First-principles data

Crystal	Space group	experimental value	Functional	Remark	Enthalpy of formation [eV per atom]
AgAu5Si	P4/mmm	-	r2SCAN	-	-0.04
RbIn	#166	-	r²SCAN+rVV10	-	-0.16
MgB₄ (magnesium tetraboride)	#62	formation enthalpy = -25.1 kcal/mol (298 K, high-temperature equilibrium)	PBEsol	-	-0.14
Ti₄Co₃Pd₉	#164	-	r2SCAN	-	-0.49
Ag₂ZnBr₂Cl₂	#31	-	r²SCAN+rVV10	-	-0.81
SrIn₂AsP	#186	-	r²SCAN+rVV10	-	-0.78
Hf₅RhNi₄	#123	-	PBEsol	-	-0.51
Ba₃CePu₂O₉	#164	-	r²SCAN+U	-	-3.37
Ti₈Si	#139	-	r2SCAN	-	-0.16
KEuGeS₄	#4	-	PBE	-	-1.12
Y₂Co₂In	#71	-	r2SCAN	-	-0.25
HfNbSnS6	P-31c	-	HSE06+D3(BJ)	doubtful: it includes the strain energy of another functional's geometry	-1.12